First-principles data

CuWO3F2 in #11; HSE06; calculated band gap Eg 4.4 eV
Na3SrTaO5 in #2; r²SCAN; bulk modulus 70 GPa
NaLa(SeO3)2 in #14; r²SCAN; electron effective mass along [010] 1.2 mₑ; effective electron mass at 4° to the c direction 1.6 mₑ; me* at 4° from the (100) plane normal 3.6 mₑ
interface between crystalline Be3Ni and a-HfSiO4, with 4.5 interfacial O atoms per nm²; r²SCAN with HSE06 band edges (remark: a learned potential made the glass; doubtful); p-type Schottky barrier 4.948 eV
RbCdCl3 in Pnma, interstitial Cl; HSE06; trap level Et − Ev (+/0) 2.01 eV; trap depth Ec − Et (+/0) 3.11 eV; trap level Et − Ev (0/-) 2.05 eV; trap depth Ec − Et (0/-) 3.07 eV
K2NaIrH6 in #225; G0W0+BSE; RI at 589 nm (incl. excitons) 1.895
GdSeO3Cl(010) surface in #62, 10.5 Å film; PBEsol; avg. NN distance rNN 1.967 angstrom; geometric slab thickness excluding atomic radii 9.544 angstrom; separation of the closest pair of atoms 1.680 angstrom
Ba24Sr11CrO36 in #6; r²SCAN0; volumetric mass density 5.77 g/cm³; decomposition energy ΔEd (compound minus competing phases) 45 meV atom⁻¹
La2PdAl3 in #194; r²SCAN; Re εr at 633 nm wavelength -2.4; ε2 at 633 nm 26
tungsten(VI) oxide in #14; r²SCAN; frequency of the most intense IR-active phonon 107 cm⁻¹; integrated IR intensity (strongest peak) 2184 km/mol; sum of IR intensities 9394 km/mol; frequency of the highest polar LO mode 1018 cm⁻¹
rhombohedral molybdenum disulfide (0001) covered by RbNdS2(0001); r²SCAN+rVV10; work of separation (WoS) 0.26 J/m^2; shortest interatomic distance across the interface 3.48 angstrom; potential step due to the interface dipole -2.43 eV
Ca5Au2Ga2 in Cmce; r²SCAN; electric field gradient Vzz at Ga -5.83 ×10²¹ V/m²; EFG asymmetry (Ga) 0.22; size of the Ga NMR quadrupolar coupling CQ 24.1 MHz; highest ν_NQR(Ga) 12.2 MHz
LaScSi in #129; r²SCAN; rigidity modulus 39.9 GPa; modulus of elasticity 99.3 GPa; Poisson ratio (ν) 0.24; volumetric mass density 4.59 g/cm³; incompressibility K 64.7 GPa; elastic anisotropy index Aᵁ 0.07
Ba4AuIn2 in #139; r²SCAN; reflectivity (450 nm) 48 %; reflectivity (550 nm) 47 %; reflectivity (633 nm) 55 %; reflectivity (650 nm) 56 %
Ag2BiF6 in #12; r²SCAN; bandgap pressure coefficient αP 19.7 meV/GPa; calculated bandgap volume deformation potential αV -1.15 eV; calculated logarithmic volume derivative of the minimum direct bandgap -1.15 eV; volume scaling exponent of the magnetic moment 0.05; incompressibility K 58.3 GPa
Ni3(O2)4 in #148; r²SCAN+U; elastic constant C15 -3.3 GPa